Calculated properties

formula & space group & theory & remark & result \\
\hline
FrKMnF5 & Pmmm & r2SCAN & - & conventional cell volume 158.3 Å³; number of atoms in the cell 8 \\
Ba3PtZn3 & C2/m & r2SCAN & - & cell volume (28 atoms) 855.4 Å³ \\
Cu & - & PBEsol & - & unit cell volume (4 atoms) 45.16 Å³; volume per atom 11.29 Å³ \\
NbAgCo4 & F-43m & MACE-MPA-0 (machine-learned potential) & - & unit cell volume (24 atoms) 307.6 Å³; volume per atom 12.82 Å³ \\
BaCd2CSe & P3m1 & PET-MAD-S 1.6+D3(BJ) (machine-learned potential) & - & unit cell volume 116.8 Å³; number of atoms in the cell 5 \\
HoVO4 & I41/amd, no. 141 & r2SCAN+rVV10 & - & unit cell volume 311.3 Å³; number of formula units Z 4 \\
AgGa & Pm-3m, no. 221 & PET-OMAD-S (machine-learned potential) & - & volume of the conventional unit cell 33.64 Å³; number of formula units Z 1 \\
ZnTaO3 & P-1, no. 2 & r2SCAN & - & volume of the conventional unit cell 136.9 Å³; number of atoms in the cell 10 \\
Rb2Pb2STe2 & C2/m, no. 12 & vdW-DF3-opt2 & - & unit cell volume (14 atoms) 563.1 Å³; volume per atom 40.22 Å³ \\
Sc3Ni2Si4 & C2/m, no. 12 & r2SCAN & - & cell volume (18 atoms) 278.1 Å³ \\
LaPdHgGa2 & F222 & HSE06 & - & unit cell volume 421.8 Å³; number of formula units Z 4 \\
U2SO3Cl4 & R3m, no. 160 & HSE06+D3(BJ) & - & unit cell volume (hexagonal axes, 30 atoms) 632.9 Å³ \\
Rb3SnSbH2 & R3m, no. 160 & r2SCAN+rVV10 & - & conventional cell volume (hexagonal axes, 21 atoms) 666.8 Å³ \\
Rb2Al2SO3 & R-3m & SevenNet-0 (machine-learned potential) & - & unit cell volume (hexagonal axes, 24 atoms) 490.6 Å³; volume per atom 20.44 Å³ \\
GaSb & P42/mnm, no. 136 & LDA & - & conventional cell volume 233.6 Å³; number of formula units Z 4 \\
Rb2Cu2HfS4 & C222, no. 21 & r2SCAN & - & cell volume V 436.4 Å³; number of formula units Z 2 \\
HfSn4Se9Te & P3m1 & BEEF-vdW & - & unit cell volume 446.7 Å³; number of atoms in the cell 15 \\
LaAuPb & P63mc, no. 186 & PET-OMAD-S (machine-learned potential) & - & unit cell volume (Z = 2) 158.6 Å³ \\
Lu5Pt2In & I4/mcm, no. 140 & r2SCAN & - & unit cell volume (Z = 4) 770.2 Å³ \\
Mg2BiSbN4 & Pmn21 & MACE-MPA-0+D3(BJ) (machine-learned potential) & doubtful: it relaxed to a cell whose proportions differ from the given one's by over 8% & unit cell volume (Z = 2) 240.1 Å³; volume per atom 15.01 Å³ \\
Ga2TiO2 & P2/c, no. 13 & r2SCAN & - & conventional cell volume (80 atoms) 1116 Å³; volume per atom 13.95 Å³ \\
TlUO3 & Pm-3m, no. 221 & r2SCAN & - & unit-cell volume 81.15 Å³; number of atoms in the cell 5 \\
MgNiTc2O6 & R3, no. 146 & r2SCAN+U & - & unit-cell volume (hexagonal axes) 315.9 Å³; number of atoms in the cell 30 \\
Fe5Pd7 & P4/mmm, no. 123 & PBEsol & - & volume of the unit cell (12 atoms) 161.8 Å³ \\
YB12 & Fm-3m & r2SCAN & - & conventional cell volume 420.2 Å³; number of atoms in the cell 52; volume per atom 8.080 Å³ \\
Cd4S3Se & P3m1 & PBE & - & unit cell volume 214.2 Å³; number of formula units Z 1 \\
GaAlP2 & P3m1 & r2SCAN & - & unit cell volume 163.3 Å³; number of formula units Z 2 \\
BaRuCoO6 & P-31m, no. 162 & PBEsol & - & volume of the conventional unit cell (18 atoms) 251.1 Å³ \\
TaB & Fm-3m, no. 225 & MS-PBEl & - & cell volume V 95.87 Å³; number of formula units Z 4 \\
GaRhO4 & P21/c, no. 14 & r2SCAN & - & volume of the unit cell 122.9 Å³; number of formula units Z 2 \\
ZnS2 & Pa-3, no. 205 & WC & - & volume of the conventional unit cell (Z = 4) 204.6 Å³; volume per atom 17.05 Å³ \\
Co2InSb & C2/m, no. 12 & MACE-MPA-0 (machine-learned potential) & - & cell volume (Z = 4) 267.0 Å³ \\